First-principles data

Calculations on LiTl₂AlCl₆ [Fm3̄m] with r²SCAN yield a r2SCAN gap without the coupling of 4.71 eV.
Calculations on C₅H₅AgClN₅O₄ [P1̄] with r²SCAN yield a r2SCAN gap without the coupling of 3.33 eV.
Calculations on RbTl₂Rh₃F₁₂ [R3̄m] with r²SCAN yield a r2SCAN gap without the coupling of 1.44 eV.
Calculations on KAl(SO4)2 [C2/m] with r²SCAN yield a r2SCAN gap without the coupling of 6.67 eV.
Calculations on Fr₅HBr₄ [I4/mmm] with r²SCAN yield a r2SCAN gap without the coupling of 2.87 eV.
With r²SCAN, we obtain for YAg₂BiS₄ [P2/m] a r2SCAN gap without the coupling of 1.00 eV.
With r²SCAN, we obtain for SiTe₂ [Ibam] a r2SCAN gap without the coupling of 0.39 eV.
Calculations on YCrO₄F [C2/m] with r²SCAN yield a r2SCAN gap without the coupling of 2.66 eV.